First-principles data

ScPd2Ga7 (I4/mmm) by SevenNet-0 (machine-learned potential) → cell volume (Z = 2) 355.3 Å³
SnO2 (Pnma) by r²SCAN+rVV10 → unit cell volume 153.7 Å³, number of formula units Z 4